When MgNa2SnS4 (P-42m) is calculated with PET-OMAD-S (machine-learned potential), the G_VRH is 7.89 GPa, the polycrystalline Young's modulus (Hill) is 22.05 GPa, the single-crystal elastic constant C11 is 40.98 GPa, the single-crystal elastic constant C12 is 35.14 GPa, the single-crystal elastic constant C13 is 28.12 GPa and the single-crystal elastic constant C33 is 60.77 GPa.
When BaCN₂ (No. 62) is calculated with HSE06, the calculated bandgap is 4.43 eV.